monoclinic Ta<sub>3</sub>Nb<sub>3</sub>C<sub>5</sub>N (C2, No. 5); PBE; unit cell volume 291.5 Å³; number of atoms in the cell 24
rhombohedral Ga<sub>3</sub>Al<sub>2</sub>NSb<sub>4</sub> (R3m, No. 160); HSE06; unit cell volume (hexagonal axes) 769.1 Å³; number of formula units Z 3; volume per atom 25.64 Å³